crystal	symmetry	method	remark	result
orthorhombic Hf3SnO8	#71	r²SCAN	-	conventional cell volume (Z = 2) 299.2 Å³
rhombohedral In2GaAlO6	#146	PBE+D3(BJ)	-	cell volume V (hexagonal axes) 334.2 Å³; number of formula units Z 3; volume per atom 11.14 Å³
tetragonal AgCaAsS4	#82	BEEF-vdW	-	cell volume V 371.6 Å³; number of formula units Z 2; volume per atom 26.54 Å³
Mg2HgZnS4	R3m	GGA-PBEsol	-	cell volume (hexagonal axes) 536.6 Å³; number of atoms in the cell 24
monoclinic Mg2HfO4	#12	GGA-PBEsol	-	volume of the unit cell 178.5 Å³; number of formula units Z 2; volume per atom 12.75 Å³
monoclinic Sr8InSn2	#12	r²SCAN	-	unit-cell volume (Z = 2) 911.7 Å³; volume per atom 41.44 Å³
NaInSnO4	P21/c	HSE	-	cell volume 687.7 Å³; number of atoms in the cell 56; volume per atom 12.28 Å³
monoclinic indium	#12	PET-MAD-S 1.6 (machine-learned potential)	doubtful: it relaxed to a cell whose proportions differ from the given one's by over 8%	cell volume V 52.99 Å³; number of atoms in the cell 2
tetragonal Li2MgSiS4	#121	r²SCAN	-	conventional cell volume 319.7 Å³; number of formula units Z 2
inverse perovskite Sr3SnO	-	HISS	-	volume of the conventional unit cell 135.2 Å³; number of formula units Z 1; volume per atom 27.05 Å³
A15 niobium	-	r²SCAN	-	unit-cell volume 148.0 Å³; number of atoms in the cell 8
NbRhSi	Pnma	r²SCAN	-	unit cell volume 175.6 Å³; number of formula units Z 4
tetragonal V3Tc2	#123	r²SCAN	-	unit-cell volume 135.0 Å³; number of formula units Z 2; volume per atom 13.50 Å³
orthorhombic ordered Ga0.2In0.8N	#44	PET-OMat-S+D3(BJ) (machine-learned potential)	-	cell volume 296.7 Å³; number of atoms in the cell 20
cubic SrHfO3	Pm-3m	r²SCAN	-	cell volume 69.21 Å³; number of formula units Z 1
monoclinic Pd4CuAl	#12	r²SCAN	-	unit cell volume 168.2 Å³; number of formula units Z 2
hexagonal AgNbS2	#186	r2SCAN+rVV10	-	unit cell volume (Z = 2) 144.0 Å³
monoclinic KAgO2	#15	r²SCAN	-	unit cell volume 314.9 Å³; number of atoms in the cell 16; volume per atom 19.68 Å³
monoclinic Pd3Pt5B4	#8	HSE	-	volume of the conventional unit cell (Z = 2) 307.7 Å³
monoclinic ordered Ba3PBr1.5Cl0.5	#12	r2SCAN+rVV10	-	conventional cell volume (24 atoms) 842.6 Å³
Mn5Cr4O12	P-1	r2SCAN+U	-	cell volume V 457.4 Å³; number of atoms in the cell 42
trigonal Ga3AlAs4	#156	LDA	-	unit cell volume 178.7 Å³; number of formula units Z 1
Ba3Pd4	Immm	r²SCAN	-	volume of the unit cell 400.0 Å³; number of formula units Z 2
rhombohedral BAlSb2	#160	MACE-MPA-0 (machine-learned potential)	-	unit cell volume (hexagonal axes, 12 atoms) 286.5 Å³
orthorhombic ZrPt2	#71	SOGGA	-	unit-cell volume 101.4 Å³; number of atoms in the cell 6
rhombohedral SnGe4Te4Se	#160	r2SCAN+rVV10	-	volume of the unit cell (hexagonal axes) 817.5 Å³; number of formula units Z 3; volume per atom 27.25 Å³
tetragonal HgTaNi2	#123	HSEsol	-	cell volume (Z = 1) 57.74 Å³
hexagonal La3IrPd2Sn3	#189	r²SCAN	-	unit-cell volume (Z = 1) 213.6 Å³; volume per atom 23.73 Å³
cubic Mg2ScAg	#216	HSE	-	unit cell volume (16 atoms) 325.4 Å³; volume per atom 20.34 Å³
orthorhombic Rb2Li2ZrTe4	#21	CAM-B3LYP	-	unit cell volume 677.9 Å³; number of atoms in the cell 18
tetragonal ZrTaCN	#129	r²SCAN	-	unit cell volume (Z = 2) 92.88 Å³
NaCl-type ytterbium arsenide	-	HSE06+D3	-	unit-cell volume 183.2 Å³; number of formula units Z 4; volume per atom 22.90 Å³